DFT results

Task: estimate the r2SCAN result for PdPtB (P2/m) (2:2 superlattice).
Answer: mean bond length at the Pd site for 3-fold coordination 2.158 Å and mean bond length at the Pt site for 3-fold coordination 2.123 Å